Computed values

Task: estimate the AK13 result for 15R-SiC [R3m] (+0.75% shear strain between [11-20] and [1-100]).
Answer: hole conductivity effective mass (directional harmonic mean) 0.796 m₀
Measurements on unstrained SiC (α, P63mc) find a hole mass of 1 m_e (weighted average).